DFT results

r²SCAN+rVV10 gives a-HfWOx (Hf:W = 60:40) (remark: a learned potential made the glass; the cells have voids) a harmonic cV at 500 K of 0.340 kJ/(kg K) and a harmonic cV at 600 K of 0.352 kJ/(kg K).
r²SCAN+rVV10 predicts that amorphous aluminum lanthanum oxide (La/(Al+La) = 0.31) (remark: a learned potential made the glass) has a harmonic cV at 500 K of 0.629 kJ/(kg K) and a harmonic cV at 600 K of 0.656 kJ/(kg K).
r²SCAN+rVV10 gives a-ZrTaGeOx (Zr:Ta:Ge = 60:23:17) (remark: a learned potential made the glass) a harmonic cV at 500 K of 0.482 kJ/(kg K) and a harmonic cV at 600 K of 0.499 kJ/(kg K).
r²SCAN+rVV10 predicts that a-Ge–Sb–Se–S (20 at.% Ge, 22 at.% Sb, 43 at.% Se and 15 at.% S) (remark: a learned potential made the glass) has a harmonic cV at 100 K of 0.214 kJ/(kg K), a harmonic cV at 150 K of 0.256 kJ/(kg K), a harmonic cV at 200 K of 0.276 kJ/(kg K), a harmonic cV at 250 K of 0.288 kJ/(kg K), a harmonic cV at 300 K of 0.294 kJ/(kg K) and a harmonic cV at 400 K of 0.302 kJ/(kg K).
r²SCAN+rVV10 gives a-InZnGeSnOx (In:Zn:Ge:Sn = 35:25:21:19) (remark: a learned potential made the glass) a harmonic cV at 100 K of 0.185 kJ/(kg K), a harmonic cV at 150 K of 0.267 kJ/(kg K), a harmonic cV at 200 K of 0.329 kJ/(kg K), a harmonic cV at 250 K of 0.376 kJ/(kg K), a harmonic cV at 300 K of 0.411 kJ/(kg K) and a harmonic cV at 400 K of 0.456 kJ/(kg K).
r²SCAN+rVV10 predicts that amorphous Si38Ba28Pb22Te12 oxide (remark: a learned potential made the glass) has a harmonic cV at 500 K of 0.405 kJ/(kg K) and a harmonic cV at 600 K of 0.420 kJ/(kg K).
r²SCAN+rVV10 gives a-LaZrAlHfOx (La:Zr:Al:Hf = 30:29:24:17) (remark: a learned potential made the glass) a harmonic cV at 500 K of 0.459 kJ/(kg K) and a harmonic cV at 600 K of 0.474 kJ/(kg K).
r²SCAN+rVV10 gives a-(In₀.₇Ga₀.₃)₂O₃ (remark: a learned potential made the glass) a harmonic cV at 500 K of 0.450 kJ/(kg K) and a harmonic cV at 600 K of 0.464 kJ/(kg K).
r²SCAN+rVV10 gives a-Ge–As–Se (40 at.% Ge, 17 at.% As and 43 at.% Se) (remark: a learned potential made the glass) a harmonic cV at 500 K of 0.323 kJ/(kg K) and a harmonic cV at 600 K of 0.325 kJ/(kg K).
r²SCAN+rVV10 predicts that a-Sb–Se–S (23 at.% Sb, 51 at.% Se and 26 at.% S) (remark: a learned potential made the glass) has a harmonic cV at 100 K of 0.226 kJ/(kg K), a harmonic cV at 150 K of 0.267 kJ/(kg K), a harmonic cV at 200 K of 0.288 kJ/(kg K), a harmonic cV at 250 K of 0.300 kJ/(kg K), a harmonic cV at 300 K of 0.307 kJ/(kg K) and a harmonic cV at 400 K of 0.315 kJ/(kg K).
r²SCAN+rVV10 gives a-C:H (15 at.% H, 2.180 g/cm3) (remark: a learned potential made the glass) a harmonic cV at 100 K of 0.135 kJ/(kg K), a harmonic cV at 150 K of 0.284 kJ/(kg K), a harmonic cV at 200 K of 0.455 kJ/(kg K), a harmonic cV at 250 K of 0.631 kJ/(kg K), a harmonic cV at 300 K of 0.804 kJ/(kg K) and a harmonic cV at 400 K of 1.11 kJ/(kg K).
r²SCAN+rVV10 gives a-SiC (atomic ratio Si:C = 62:38, 2.280 g/cm3) (remark: a learned potential made the glass) a harmonic cV at 100 K of 0.214 kJ/(kg K), a harmonic cV at 150 K of 0.390 kJ/(kg K), a harmonic cV at 200 K of 0.541 kJ/(kg K), a harmonic cV at 250 K of 0.661 kJ/(kg K), a harmonic cV at 300 K of 0.755 kJ/(kg K) and a harmonic cV at 400 K of 0.882 kJ/(kg K).
r²SCAN+rVV10 gives a-SiBCaLaOx (Si:B:Ca:La = 52:30:10:8) (remark: a learned potential made the glass) a harmonic cV at 500 K of 0.870 kJ/(kg K) and a harmonic cV at 600 K of 0.927 kJ/(kg K).
r²SCAN+rVV10 gives a-Si:H (49 at.% H, 1.983 g/cm3) (remark: a learned potential made the glass) a harmonic cV at 500 K of 1.22 kJ/(kg K) and a harmonic cV at 600 K of 1.29 kJ/(kg K).
r²SCAN+rVV10 gives a-Sb–Te–Se (36 at.% Sb, 31 at.% Te and 33 at.% Se) (remark: a learned potential made the glass) a harmonic cV at 500 K of 0.226 kJ/(kg K) and a harmonic cV at 600 K of 0.226 kJ/(kg K).
r²SCAN+rVV10 predicts that glassy gallium indium tin oxide (In/(Ga+In+Sn) = 0.32, Sn/(Ga+In+Sn) = 0.31) (remark: a learned potential made the glass) has a harmonic cV at 500 K of 0.471 kJ/(kg K) and a harmonic cV at 600 K of 0.486 kJ/(kg K).
DFT (r2SCAN) predicts that Fe–W–B–C metallic glass (66 at.% Fe, 15 at.% W, 10 at.% B and 9 at.% C) (remark: a learned potential made the glass) has a harmonic cV at 100 K of 0.178 kJ/(kg K), a harmonic cV at 150 K of 0.245 kJ/(kg K), a harmonic cV at 200 K of 0.285 kJ/(kg K), a harmonic cV at 250 K of 0.310 kJ/(kg K), a harmonic cV at 300 K of 0.326 kJ/(kg K) and a harmonic cV at 400 K of 0.345 kJ/(kg K).
r²SCAN+rVV10 predicts that a-SiBaBLaOx (Si:Ba:B:La = 45:30:18:7) (remark: a learned potential made the glass) has a harmonic cV at 500 K of 0.581 kJ/(kg K) and a harmonic cV at 600 K of 0.611 kJ/(kg K).
r²SCAN+rVV10 gives a-Ge–As–Sb–Te (7 at.% Ge, 7 at.% As, 23 at.% Sb and 63 at.% Te) (remark: a learned potential made the glass) a harmonic cV at 100 K of 0.174 kJ/(kg K), a harmonic cV at 150 K of 0.192 kJ/(kg K), a harmonic cV at 200 K of 0.199 kJ/(kg K), a harmonic cV at 250 K of 0.203 kJ/(kg K), a harmonic cV at 300 K of 0.205 kJ/(kg K) and a harmonic cV at 400 K of 0.207 kJ/(kg K).
r²SCAN+rVV10 gives a-Si-Y-Mg-O-N (cation ratio Si:Y:Mg = 80:14:6, N/(N+O) = 0.5) (remark: a learned potential made the glass) a harmonic cV at 500 K of 0.840 kJ/(kg K) and a harmonic cV at 600 K of 0.894 kJ/(kg K).
r²SCAN+rVV10 gives amorphous titanium zirconium tellurium oxide (Ti/(Ti+Zr+Te) = 0.35, Zr/(Ti+Zr+Te) = 0.06) (remark: a learned potential made the glass) a harmonic cV at 500 K of 0.516 kJ/(kg K) and a harmonic cV at 600 K of 0.533 kJ/(kg K).
r²SCAN+rVV10 gives amorphous As48Se52 (remark: a learned potential made the glass) a harmonic cV at 100 K of 0.225 kJ/(kg K), a harmonic cV at 150 K of 0.269 kJ/(kg K), a harmonic cV at 200 K of 0.290 kJ/(kg K), a harmonic cV at 250 K of 0.301 kJ/(kg K), a harmonic cV at 300 K of 0.308 kJ/(kg K) and a harmonic cV at 400 K of 0.315 kJ/(kg K).
r²SCAN+rVV10 predicts that a-Sb–S (22 at.% Sb and 78 at.% S) (remark: a learned potential made the glass) has a harmonic cV at 500 K of 0.463 kJ/(kg K) and a harmonic cV at 600 K of 0.468 kJ/(kg K).
r²SCAN+rVV10 gives a-InZnGaSnOx (In:Zn:Ga:Sn = 64:21:9:6) (remark: a learned potential made the glass) a harmonic cV at 500 K of 0.447 kJ/(kg K) and a harmonic cV at 600 K of 0.459 kJ/(kg K).
r²SCAN+rVV10 predicts that a-SiAlYOx (Si:Al:Y = 52:30:18) (remark: a learned potential made the glass) has a harmonic cV at 100 K of 0.234 kJ/(kg K), a harmonic cV at 150 K of 0.371 kJ/(kg K), a harmonic cV at 200 K of 0.486 kJ/(kg K), a harmonic cV at 250 K of 0.579 kJ/(kg K), a harmonic cV at 300 K of 0.655 kJ/(kg K) and a harmonic cV at 400 K of 0.766 kJ/(kg K).
r²SCAN+rVV10 gives amorphous Si34Se66 (remark: a learned potential made the glass) a harmonic cV at 100 K of 0.224 kJ/(kg K), a harmonic cV at 150 K of 0.281 kJ/(kg K), a harmonic cV at 200 K of 0.318 kJ/(kg K), a harmonic cV at 250 K of 0.342 kJ/(kg K), a harmonic cV at 300 K of 0.358 kJ/(kg K) and a harmonic cV at 400 K of 0.376 kJ/(kg K).
r²SCAN+rVV10 predicts that a-TiBaSiBiOx (Ti:Ba:Si:Bi = 62:19:12:7) (remark: a learned potential made the glass) has a harmonic cV at 500 K of 0.598 kJ/(kg K) and a harmonic cV at 600 K of 0.620 kJ/(kg K).
r²SCAN+rVV10 gives a-ZnGaWOx (Zn:Ga:W = 60:20:20) (remark: a learned potential made the glass) a harmonic cV at 100 K of 0.199 kJ/(kg K), a harmonic cV at 150 K of 0.280 kJ/(kg K), a harmonic cV at 200 K of 0.340 kJ/(kg K), a harmonic cV at 250 K of 0.386 kJ/(kg K), a harmonic cV at 300 K of 0.419 kJ/(kg K) and a harmonic cV at 400 K of 0.463 kJ/(kg K).
r²SCAN+rVV10 gives a-ZrYOx (Zr:Y = 77:23) (remark: a learned potential made the glass) a harmonic cV at 500 K of 0.536 kJ/(kg K) and a harmonic cV at 600 K of 0.553 kJ/(kg K).
DFT (r2SCAN) predicts that Fe–Co–Hf metallic glass (59 at.% Fe, 21 at.% Co and 20 at.% Hf) (remark: a learned potential made the glass) has a harmonic cV at 100 K of 0.184 kJ/(kg K), a harmonic cV at 150 K of 0.237 kJ/(kg K), a harmonic cV at 200 K of 0.263 kJ/(kg K), a harmonic cV at 250 K of 0.277 kJ/(kg K), a harmonic cV at 300 K of 0.286 kJ/(kg K) and a harmonic cV at 400 K of 0.294 kJ/(kg K).
r²SCAN+rVV10 gives a-Ge–Sb–Te–Se (34 at.% Ge, 13 at.% Sb, 23 at.% Te and 30 at.% Se) (remark: a learned potential made the glass) a harmonic cV at 500 K of 0.263 kJ/(kg K) and a harmonic cV at 600 K of 0.264 kJ/(kg K).
r²SCAN+rVV10 predicts that a-Al–Y–O (25 at.% Al, 15 at.% Y and 60 at.% O) (remark: a learned potential made the glass) has a harmonic cV at 500 K of 0.724 kJ/(kg K) and a harmonic cV at 600 K of 0.756 kJ/(kg K).